Compound  Symmetry  System  Method  Result
NbNBr2  Imm2  -  r2SCAN+D4  mass density 4.51 g/cc; energy relative to competing phases 284 meV/atom
double perovskite barium manganese tungstate  Fm$\bar{3}$m  -  r²SCAN  atomic volume 14 A^3/atom
Pb$_{2}$Sr$_{2}$O$_{3}$S  Fmm2  (001) in-plane biaxial strain of -1.6%  HSE06@PBE  calculated direct gap E$_{g}$,dir 1.604 eV
hexagonal B2 Rh3 Sm1  P6/mmm, no. 191  -  r²SCAN  Allen-Dynes logarithmic average frequency ω$_{ln}$ calculated with the r2SCAN functional 14.0 meV; λ$_{L}$ (clean limit, r2SCAN) 52 nm; clean-limit coherence length (r2SCAN) 115 nm; relative spread of the superconducting gap Δ$_{k}$ across the Fermi surface in r2SCAN 92 %; electron–phonon coupling constant times mean square phonon energy in r2SCAN 428 meV²; superconducting thermodynamic critical field B$_{c}$ at T = 0 K 43 mT
CuK$_{2}$P  Cmcm  -  r2SCAN+rVV10  atomic volume 25 A^3/atom
fluorite-type Sn$_{2}$Pt  -  -  GGA-PBE  N(E) within ~0.2 eV of E$_{F}$ 0.343 states/eV per atom; average band velocity magnitude at E$_{F}$ 8.903 10⁵ m/s
Cr$_{2}$O$_{7}$I  P1  -  r2SCAN+rVV10  atomic volume 14 A^3/atom
MoVKF$_{6}$  P4/nmm  -  r2SCAN+U  mass density 3.53 g/cc; energy relative to competing phases 35 meV/atom